Computed values

formula	symmetry	theory	calculated band-gap energy [eV]
CoF6MgMn	Cmm2, orthorhombic	r2SCAN+U	3.44